formula & symmetry & functional & result \\
\hline
Sr3GeS4 & Pmn2_1 & r²SCAN+rVV10 & shortest Ge–S distance 2.39 Å; shortest Sr–S distance 2.97 Å \\
Fr2MnTe2S6 & P-3c1 & r²SCAN+rVV10 & shortest Te–S distance 2.36 Å; shortest Mn–S distance 2.59 Å; shortest Fr–S distance 3.57 Å \\
Zr2NbZn6 & P6/mmm & r2SCAN & smallest zinc–zinc separation d_min 2.44 Å; shortest Nb–Zn distance 2.89 Å; shortest Zr–Zn distance 2.93 Å \\
In5Ga6Sn & C2/m & r2SCAN & shortest Ga–Sn distance 2.99 Å; shortest In–Ga distance 2.99 Å \\